According to r²SCAN, the strontium niobium oxide Sr2Nb2O7 (space group Fd-3m) has a strain ε of the best symmetry-retaining coincidence lattice with 4H-SiC(0001) of 18.3 %, a smallest commensurate supercell area on 4H-SiC(0001) with strain ≤ 2% of 230 Å², an in-plane strain for the best simple match to a 4H-SiC(0001) substrate without symmetry breaking of 18.3 % and a lattice mismatch strain on 4H-SiC(0001) (best simple match) of 18.3 %.